Simulation summary

Within HSE06, Zn2HgMgTe4 (space group P-4m2) (same cell size and shape as CdHgZn2Te4) is found to have a wavenumber of the lowest-lying optical phonon at the Brillouin zone centre (negative if imaginary) of 30.62 cm^-1. In4As3P (space group Pmm2) was studied in r2SCAN+rVV10, where its bulk-to-shear modulus ratio equals 2.10, its longitudinal speed of sound equals 4.35 km s⁻¹, its shear wave velocity equals 2.35 km s⁻¹, its average sound velocity equals 2.62 km s⁻¹, its Debye temperature equals 259 K and its minimal lattice thermal conductivity (k_min) equals 0.55 W/mK.